First-principles data

DFT-r2SCAN gives ScVC2 (R-3m, #166) a theoretical density of 4.77 g/cm^3, an energy of cohesion of 6.55 eV atom⁻¹ and a density of states at the Fermi energy of 0.18 per eV per atom. DFT-HSE06 predicts that rhombohedral YOF has a magnetization M of 0.00 μ_B/atom. Experiment gives AgHgSBr (orthorhombic) a density of 6.59 g/cm³ (X-ray density). r2SCAN+D4 gives AgHgSBr (Pmma, #51) a theoretical density of 6.58 g/cm^3 and a ΔE vs. competing phases of -19 meV per atom. EAM (force field) predicts that L12 AuAg3 has an atomic volume of 16.8 Å^3/atom. DFT-PBEsol predicts that cubic Laves phase LaRh2 has a bulk modulus K of 154 GPa. DFT-PBE gives the HO–Si–Si(O)–OH dimer structure (applied strain: +0.5%) a sum of the strain and steric energies of 0.74 eV per dimer and an ionisation potential of 4.68 eV. DD-r2SCANH with spin-orbit coupling gives Bi2O3 (P-3m1) a smallest vertical gap relative to the band gap Eg, both from DD-r2SCANH of 0.48 eV. DFT-r2SCAN predicts that Cu2ZnB2S5 (P1) has a theoretical density of 4.12 g/cm^3, a ΔE vs. competing phases of 38 meV per atom and an energy of cohesion of 4.16 eV atom⁻¹. In the lab, CrO3 (Ama2) shows a density of 2.8 g/cm³. r2SCAN+U gives CrO3 (Ama2, #40) a theoretical density of 2.82 g/cm^3 and a ΔE vs. competing phases of 64 meV per atom. GLLB-SC gives Ga3AlAs4 (I-42m) a hole conductivity effective mass (directional harmonic mean) of 0.159 m_e. DFT-r2SCAN gives BiCdO2Cl (P21/m, #11) an ε_inf of 4.39, a wavenumber of the lowest optical phonon at the Γ point of 68 cm-1, a highest optical phonon frequency for q → 0 including the nonanalytic term of 574 cm-1 and a mean polar phonon frequency of 99 cm-1. DFT-HSE06 gives K3Cu3Sb2 (R-3m) a calculated direct band gap of 1.82 eV.